With HISS, we obtain for orthorhombic Cs$_{2}$HfNa$_{2}$Te$_{4}$ (C222) a volume of the conventional unit cell (18 atoms) of 811.4 Å³.
With r2SCANh, we obtain for monoclinic Cu$_{2}$S$_{3}$Si a volume of the conventional unit cell (24 atoms) of 419.3 Å³.
With r2SCAN, we obtain for GdCuO2 (R-3m) a volume of the conventional unit cell (hexagonal axes, 12 atoms) of 192.4 Å³ and a volume per atom of 16.04 Å³.
With PET-OMat-S (machine-learned potential), we obtain for B20 CoSi (P2$_{1}$3) a volume of the conventional unit cell (8 atoms) of 86.88 Å³ and a volume per atom of 10.86 Å³.
Calculations on monoclinic ordered ZrS$_{0.5}$Se$_{1.5}$ (C2/m) with r2SCAN+rVV10 yield a volume of the conventional unit cell (24 atoms) of 601.3 Å³.
Calculations on tetragonal AgGa$_{3}$ (P4/mmm) with PBEsol yield a volume of the conventional unit cell of 69.23 Å³, a number of formula units Z of 1 and a volume per atom of 17.31 Å³.
Calculations on Cs3Ag2PbF9 (P-3m1) with r2SCAN yield a volume of the conventional unit cell (Z = 1) of 281.8 Å³ and a volume per atom of 18.79 Å³.
Calculations on AgSb4 (P21/c) with r2SCAN+rVV10 yield a volume of the conventional unit cell of 293.8 Å³, a number of formula units Z of 2 and a volume per atom of 29.38 Å³.
Calculations on tetragonal AlCaSr$_{2}$ (P4mm) with r2SCAN yield a volume of the conventional unit cell (4 atoms) of 159.0 Å³.
With HSE06, we obtain for orthorhombic BaGe$_{6}$Ir$_{2}$Sr (Amm2) a volume of the conventional unit cell of 412.4 Å³ and a number of formula units Z of 2.
With rVV10, we obtain for Au2BrI (P-421m) a volume of the conventional unit cell (8 atoms) of 243.6 Å³.
With HSE12s, we obtain for tetragonal LaP$_{2}$Y (P4/mmm) a volume of the conventional unit cell of 101.3 Å³ and a number of atoms in the cell of 4.
Calculations on rhombohedral Co$_{2}$O$_{7}$Re$_{2}$ (R-3m) with PBE+U yield a volume of the conventional unit cell (hexagonal axes, 66 atoms) of 766.9 Å³.
With r2SCANh, we obtain for Cu4MgO5 (C2/c) a volume of the conventional unit cell of 390.8 Å³ and a number of formula units Z of 4.
With r2SCAN, we obtain for orthorhombic CGaTiZr$_{2}$ (Cmcm) a volume of the conventional unit cell (Z = 4) of 333.5 Å³.
With PET-OMat-S (machine-learned potential), we obtain for Cu2InAlS3Te (P1) a volume of the conventional unit cell of 177.8 Å³ and a number of atoms in the cell of 8.